| Formula | Symmetry | System | Method | Four-phonon scattering fraction for heat-carrying phonons at 300 K (BTE, HSE06) [%] | Phonon MFP at 50% of cumulative κL at 300 K from the HSE06 Boltzmann transport equation [nm] | HSE06 gain in phonon thermal conductivity at 300 K on removing isotope scattering [%] |
|---|---|---|---|---|---|---|
| Cu2 Ge1 Ni1 O4 | C2/m, No. 12 | temperature: 300 | DFT-HSE06 | 9.5 | 148.0 | 3.2 |